Simulation summary

1. TlAsSe2 (P21/c): PBE+D3 volume of the conventional unit cell (64 atoms) 1716 Å³, volume per atom 26.82 Å³
2. Cd2Si2AsSb3 (C2): PET-OMat-S (machine-learned potential) volume of the conventional unit cell 473.2 Å³, number of atoms in the cell 16